| compound | space group | functional | remark | total spin moment [μB per formula unit] |
|---|---|---|---|---|
| CsNa₂AsS₄ | I-42m, No. 121 | r2SCAN+rVV10 | - | 0.00 |
| LuI₃ (lutetium iodide) | R-3, No. 148 | HSE06+D3 | - | 0.00 |
| full-Heusler CrCo₂Al | - | DFT (r2SCAN) | - | 3.00 |
| Zr₂Te₃I | Pm, No. 6 | rev-vdW-DF2 | - | 0.00 |
| ScHf₇N₁₀ (scandium hafnium nitride) | Pm, No. 6 | DFT (r2SCAN) | - | 0.00 |
| ThPu₂N₄ (thorium plutonium nitride) | Cmcm, No. 63 | DFT (r2SCAN) | - | 8.00 |
| ScIr₃B₂ (scandium iridium boride) | P-62m, No. 189 | DFT (r2SCAN) | - | 0.00 |
| NbVPt₆ intermetallic | P4/mmm, No. 123 | r2SCAN+SOC | - | 2.17 |
| MnCrVO4 | Imma | r2SCAN+U | the magnetic order is undecided | 1.00 |
| YUF₆ (yttrium uranium fluoride) | Fm-3m, No. 225 | r2SCAN+U | - | 3.00 |
| Ni₅Ir₃ intermetallic | Cmmm, No. 65 | DFT (r2SCAN) | - | 2.68 |
| Ca8InGa2 | Immm | DFT (r2SCAN) | - | 0.59 |
| AgNi₂Cu₂ intermetallic | Fmm2, No. 42 | DFT (PBEsol) | another spin order may be lower | 0.86 |
| LaGdNi₄Ga₂ intermetallic | P-6m2, No. 187 | LDA+U+SOC | another spin order may be lower | 7.12 |
| LiNi₂FeO₄ (lithium nickel iron oxide) | P-42₁m, No. 113 | PBE+U | - | 0.00 |
| PH5Cl4 | Cm | r2SCAN+rVV10 | - | 0.00 |